## lithium tin telluride LiSnTe₂ (R3̄m), (101̄4) face
r2SCAN+rVV10 results
surface energy: 0.4 J/m²

## MgSc2In (Pmmm)
PBEsol results
density of states within about 0.4 eV of the Fermi level: 0.941 states/eV per atom